formula; space group; theory; minimum distance between any two atoms [Å]
Pd5Pt2; C2/m; r2SCAN meta-GGA; 2.745
scandium niobate (ScNbO4); C2/m; HSE06 hybrid DFT; 1.791
Sn3GeSe4; P2/c; GGA-PBEsol; 2.834